Computed values

We ran HSE06 on fluorite-type lutetium dihydride (Fm3̄m, cubic) (shear strain of +1.5% between the [001] and [110] directions) and found that its frequency of the lowest Γ-point optical mode (negative values denote imaginary frequencies) is 962.5 1/cm.

When Sn₂SiC (P3m1, trigonal) (-1% strain applied along the [0001] axis) is calculated with r2SCAN, the frequency of the lowest Γ-point optical mode (negative values denote imaginary frequencies) is 58.37 1/cm.

When vulcanite CuTe (Pmmn) (+1.5% biaxial strain in the (001) plane) is calculated with r2SCAN+D3(BJ), the frequency of the lowest Γ-point optical mode (negative values denote imaginary frequencies) is 74.92 1/cm.

We ran SevenNet-0+D3(BJ) (machine-learned potential) on Bi₃SbS₄Br₄ (P1, triclinic) and found that its frequency of the lowest Γ-point optical mode (negative values denote imaginary frequencies) is 30.53 1/cm.

When carbon tetrafluoride phase II is calculated with PET-OMAD-S+D3(BJ) (machine-learned potential), the frequency of the lowest Γ-point optical mode (negative values denote imaginary frequencies) is 18.60 1/cm.

When Ti₃Mo₂WB₆ (C2, monoclinic) is calculated with r2SCAN, the frequency of the lowest Γ-point optical mode (negative values denote imaginary frequencies) is 193.7 1/cm.

We ran r2SCAN on InGaAl2Sb4 (P-4m2) (at 2 GPa) (remark: doubtful: the pseudopotential, basis or grid may have caused an error) and found that its frequency of the lowest Γ-point optical mode (negative values denote imaginary frequencies) is 42.26 1/cm.

When AgCuMgSnTe₄ (I4̄, tetragonal) (+1% strain applied along the [001] axis) is calculated with PBEsol, the frequency of the lowest Γ-point optical mode (negative values denote imaginary frequencies) is 34.62 1/cm.

When In2Al2As3Bi (Amm2) is calculated with PBEsol, the frequency of the lowest Γ-point optical mode (negative values denote imaginary frequencies) is 15.39 1/cm, the directionally averaged lattice thermal conductivity κ_L at 300 K is 7.078 W/m·K and the mean κ_lat of the monoisotopic crystal at T = 300 K is 7.084 W/m·K.

We ran HSE06 on cubic dicalcium stannide (Fm3̄m, cubic) and found that its frequency of the lowest Γ-point optical mode (negative values denote imaginary frequencies) is 146.8 1/cm.

We ran r2SCAN on Cu₃Sc₃SiSe₈ (P4̄, tetragonal) (biaxially strained by -2.4% in the (001) plane) and found that its frequency of the lowest Γ-point optical mode (negative values denote imaginary frequencies) is 33.45 1/cm.

We ran r2SCAN on Zr4NiRu (I422) and found that its frequency of the lowest Γ-point optical mode (negative values denote imaginary frequencies) is 79.23 1/cm.

When BeZn₂S₃ (Imm2, orthorhombic) (at 3 GPa) is calculated with r2SCAN+D3(BJ)-ATM, the frequency of the lowest Γ-point optical mode (negative values denote imaginary frequencies) is 92.14 1/cm, the mean electronic dielectric constant ε_∞ is 5.336 and the zero-frequency electronic refractive index (directional average) is 2.310.

We ran PBEsol on Ti4WC4 (I4/m) and found that its frequency of the lowest Γ-point optical mode (negative values denote imaginary frequencies) is 157.7 1/cm.

We ran PBEsol on Os₂O₅ (C2/m, monoclinic) and found that its frequency of the lowest Γ-point optical mode (negative values denote imaginary frequencies) is 135.2 1/cm.

We ran HSEsol on SbTe (I4/mmm) and found that its frequency of the lowest Γ-point optical mode (negative values denote imaginary frequencies) is 63.61 1/cm.

We ran HSE06 on TaGeSe₂ (P6₃/mmc, hexagonal) and found that its frequency of the lowest Γ-point optical mode (negative values denote imaginary frequencies) is 17.60 1/cm.

When β-tungsten (biaxially strained by -2.4% in the (110) plane) is calculated with GFN1-xTB (tight binding), the frequency of the lowest Γ-point optical mode (negative values denote imaginary frequencies) is -27.32 1/cm.

We ran PBEsol on SrCuP (F4̄3m, cubic) and found that its frequency of the lowest Γ-point optical mode (negative values denote imaginary frequencies) is 66.91 1/cm.

When Ba2SrMn2O8 (R-3m) is calculated with r2SCAN, the frequency of the lowest Γ-point optical mode (negative values denote imaginary frequencies) is -55.28 1/cm.

When YAgF₄ (P4/mmm, tetragonal) is calculated with PET-MAD-S 1.6 (machine-learned potential), the frequency of the lowest Γ-point optical mode (negative values denote imaginary frequencies) is 97.71 1/cm.

When B19 WIr is calculated with PET-OMat-S (machine-learned potential), the frequency of the lowest Γ-point optical mode (negative values denote imaginary frequencies) is 86.26 1/cm.

When Ti2SiN (P63/mmc) is calculated with PET-MAD-S 1.6 (machine-learned potential), the frequency of the lowest Γ-point optical mode (negative values denote imaginary frequencies) is 122.6 1/cm.

When LaPd₄Zn (Cmmm, orthorhombic) (biaxially strained by -4.5% in the (100) plane) is calculated with HISS, the frequency of the lowest Γ-point optical mode (negative values denote imaginary frequencies) is 46.99 1/cm.

We ran HSE06 on AlInGa₂S₄Se₂ (P1, triclinic) and found that its frequency of the lowest Γ-point optical mode (negative values denote imaginary frequencies) is 45.03 1/cm.

When yttrium orthovanadate (Cmcm, orthorhombic) is calculated with r2SCAN, the frequency of the lowest Γ-point optical mode (negative values denote imaginary frequencies) is 73.58 1/cm, the mean electronic dielectric constant ε_∞ is 3.605 and the zero-frequency electronic refractive index (directional average) is 1.899. In experiments on YVO4 (tetragonal, I41/amd), the refractive index is 2.1 (single crystal, average index).

When 2H-copper aluminum oxide (biaxially strained by +1.6% in the (101̄0) plane) is calculated with HSE06, the frequency of the lowest Γ-point optical mode (negative values denote imaginary frequencies) is 78.73 1/cm.

We ran PBEsol on AlInAsSb (R3m, rhombohedral) and found that its frequency of the lowest Γ-point optical mode (negative values denote imaginary frequencies) is 44.16 1/cm, its directionally averaged lattice thermal conductivity κ_L at 300 K is 16.31 W/m·K, its lattice contribution to the thermal conductivity normal to the c axis at 300 K is 17.37 W/m·K, its κ_ph ∥ c at 300 K is 14.19 W/m·K and its mean κ_lat of the monoisotopic crystal at T = 300 K is 16.41 W/m·K.

When AgAlSiSe4 (I-4) (-1% uniaxial strain along [001]) is calculated with PBEsol, the frequency of the lowest Γ-point optical mode (negative values denote imaginary frequencies) is 51.04 1/cm, the mean electronic dielectric constant ε_∞ is 7.588, the zero-frequency electronic refractive index (directional average) is 2.755 and the extraordinary minus ordinary refractive index is -0.050.

We ran PET-OMat-S+D3(BJ) (machine-learned potential) on La₂SnBr₂ (R3̄m, rhombohedral) and found that its frequency of the lowest Γ-point optical mode (negative values denote imaginary frequencies) is 63.66 1/cm.

When Al₅N₂P₃ (R3m, rhombohedral) is calculated with BEEF-vdW, the frequency of the lowest Γ-point optical mode (negative values denote imaginary frequencies) is 78.97 1/cm.

We ran MACE-MPA-0 (machine-learned potential) on D019 Mn₃Ge (-1.5% strain applied along the [0001] axis) and found that its frequency of the lowest Γ-point optical mode (negative values denote imaginary frequencies) is 83.28 1/cm.